First-principles data

β-Al0.25In0.25Ga1.5O3/β-Al1.25In0.25Ga0.5O3 on β-Ga2O3(001) / a dielectric-dependent hybrid with spin–orbit coupling / conduction band offset of the second layer with respect to the first layer 0.657 eV / calculated band gap of the first layer 5.036 eV / calculated band gap of the second layer 5.923 eV
GaSb/GaAs0.375Sb0.625 heterojunction, coherently strained to (001)-oriented GaSb / HSE06 with spin–orbit coupling / conduction band offset of the second layer with respect to the first layer -0.377 eV / valence band offset of the first layer with respect to the second layer 0.0415 eV / calculated band gap of the first layer 0.589 eV / calculated band gap of the second layer 0.254 eV
AlAs0.25P0.75/AlAs0.125P0.875 heterojunction, coherently strained to (001)-oriented GaP / HSE06 with spin–orbit coupling / conduction band offset of the second layer with respect to the first layer -0.0126 eV / valence band offset of the first layer with respect to the second layer 0.111 eV / calculated band gap of the first layer 1.98 eV / calculated band gap of the second layer 2.07 eV
ZnSe0.375Te0.625/MgS0.8125Se0.125Te0.0625 on ZnSe0.375Te0.625(001) / HSE06 with spin–orbit coupling / conduction band offset of the second layer with respect to the first layer 0.263 eV / valence band offset of the first layer with respect to the second layer 1.363 eV / calculated band gap of the first layer 1.855 eV / calculated band gap of the second layer 3.481 eV
In0.5Ga0.5As/GaP0.0625Sb0.9375 on GaP0.0625Sb0.9375(001) / HSE06 with spin–orbit coupling / conduction band offset of the second layer with respect to the first layer 0.733 eV / valence band offset of the first layer with respect to the second layer -0.384 eV / calculated band gap of the first layer 0.267 eV / calculated band gap of the second layer 0.616 eV
PbZr0.25Hf0.75O3/Sr0.5Pb0.5SnO3 on Sr0.5Pb0.5SnO3(001) / a dielectric-dependent hybrid with spin–orbit coupling (remark: this method failed a lab check: barrier for electrons) / conduction band offset of the second layer with respect to the first layer -0.566 eV
Al0.9375Ga0.0625P/GaAs0.1875P0.8125 on GaAs0.0625P0.9375(001) / HSE06 with spin–orbit coupling / conduction band offset of the second layer with respect to the first layer 0.560 eV / valence band offset of the first layer with respect to the second layer -0.715 eV / calculated band gap of the first layer 2.227 eV / calculated band gap of the second layer 2.071 eV
InP/In0.875Al0.125As0.5P0.5 heterojunction, coherently strained to (001)-oriented InP / HSE06 with spin–orbit coupling / conduction band offset of the second layer with respect to the first layer -0.061 eV / valence band offset of the first layer with respect to the second layer -0.223 eV / calculated band gap of the first layer 1.384 eV / calculated band gap of the second layer 1.101 eV
In0.0625Ga0.9375Sb/In0.25Ga0.75As0.3125Sb0.6875 on GaSb(001) / HSE06 with spin–orbit coupling / conduction band offset of the second layer with respect to the first layer -0.311 eV / valence band offset of the first layer with respect to the second layer 0.109 eV / calculated band gap of the first layer 0.499 eV / calculated band gap of the second layer 0.297 eV
Si0.5Ge0.5/Si0.6875Ge0.3125 on Si0.5Ge0.5(001) / HSE06 with spin–orbit coupling / conduction band offset of the second layer with respect to the first layer -0.187 eV / valence band offset of the first layer with respect to the second layer 0.111 eV / calculated band gap of the first layer 0.968 eV / calculated band gap of the second layer 0.893 eV
Si0.1875Ge0.8125/Si heterojunction, coherently strained to (001)-oriented Si0.5Ge0.5 / HSE06 with spin–orbit coupling / conduction band offset of the second layer with respect to the first layer -0.610 eV / valence band offset of the first layer with respect to the second layer 0.590 eV / calculated band gap of the first layer 0.812 eV / calculated band gap of the second layer 0.793 eV
Al0.6875Ga0.3125P/GaAs on GaAs(001) / HSE06 with spin–orbit coupling / conduction band offset of the second layer with respect to the first layer 0.175 eV / valence band offset of the first layer with respect to the second layer -0.709 eV / calculated band gap of the first layer 1.838 eV / calculated band gap of the second layer 1.304 eV
Al0.0625Ga0.9375N/In0.1875Ga0.8125N heterojunction, coherently strained to (0001)-oriented GaN / HSE06 with spin–orbit coupling / conduction band offset of the second layer with respect to the first layer -0.595 eV / calculated band gap of the first layer 3.346 eV / calculated band gap of the second layer 2.385 eV
BaSnO3/BaHf0.75Ti0.25O3 on BaSnO3(001) / a dielectric-dependent hybrid with spin–orbit coupling (remark: this method failed a lab check: barrier for electrons) / conduction band offset of the second layer with respect to the first layer 1.646 eV
AlAs0.5625P0.4375/AlAs0.1875P0.8125 on Al0.125Ga0.875P(001) / HSE06 with spin–orbit coupling / conduction band offset of the second layer with respect to the first layer -0.058 eV / valence band offset of the first layer with respect to the second layer 0.282 eV / calculated band gap of the first layer 1.813 eV / calculated band gap of the second layer 2.037 eV
Zn0.375Cd0.625Se/Zn0.1875Cd0.25Mg0.5625S0.4375Se0.1875Te0.375 heterojunction, coherently strained to (001)-oriented InP / HSE06 with spin–orbit coupling / conduction band offset of the second layer with respect to the first layer 0.733 eV / valence band offset of the first layer with respect to the second layer -0.114 eV / calculated band gap of the first layer 1.62 eV / calculated band gap of the second layer 2.24 eV